First-principles data

rhombohedral Cl6LaRbTl2 [No. 146]
functional: r²SCAN+rVV10
unsigned quadrupole coupling constant (QCC) of La: 12.5 MHz
highest NQR transition frequency for La: 2.68 MHz

monoclinic lithium scandium pyrophosphate (LiScP2O7) [No. 4]
functional: DFT (r2SCAN)
unsigned quadrupole coupling constant (QCC) of Sc: 7.03 MHz
highest NQR transition frequency for Sc: 1.37 MHz

tetragonal ordered Zr0.5Ti0.5V2 [No. 119]
functional: DFT (r2SCAN)
unsigned quadrupole coupling constant (QCC) of Ti: 14.7 MHz
highest NQR transition frequency for Ti: 3.16 MHz
principal component of the electric field gradient at the vanadium site: -1.46 ×10²¹ V/m²
V-site field-gradient asymmetry parameter: 0.95
unsigned quadrupole coupling constant (QCC) of V: 1.84 MHz
highest NQR transition frequency for V: 0.355 MHz

monoclinic ClCuDyO6Te2 [No. 14]
functional: r²SCAN+U
unsigned quadrupole coupling constant (QCC) of Cl: 5.46 MHz
highest NQR transition frequency for Cl: 3.12 MHz

tetragonal RuScZn2 [No. 139]
functional: DFT (r2SCAN)
unsigned quadrupole coupling constant (QCC) of Ru: 114 MHz
highest NQR transition frequency for Ru: 34.3 MHz
principal component of the electric field gradient at the zinc site: -4.71 ×10²¹ V/m²
Zn-site field-gradient asymmetry parameter: 0.00
unsigned quadrupole coupling constant (QCC) of Zn: 13.9 MHz
highest NQR transition frequency for Zn: 4.16 MHz

rhombohedral AlCaIrSr [No. 160]
functional: r²SCAN+rVV10
unsigned quadrupole coupling constant (QCC) of Ca: 0.227 MHz
highest NQR transition frequency for Ca: 0.049 MHz
principal component of the electric field gradient at the aluminum site: 3.97 ×10²¹ V/m²
Al-site field-gradient asymmetry parameter: 0.00
unsigned quadrupole coupling constant (QCC) of Al: 14.1 MHz
highest NQR transition frequency for Al: 4.22 MHz

monoclinic Au2CuMnO6 [No. 15]
functional: r²SCAN+U
unsigned quadrupole coupling constant (QCC) of Mn: 11.6 MHz
highest NQR transition frequency for Mn: 3.21 MHz

La3In2Al2 [C2/m]
functional: DFT (r2SCAN)
unsigned quadrupole coupling constant (QCC) of Al: 2.15 MHz
highest NQR transition frequency for Al: 0.645 MHz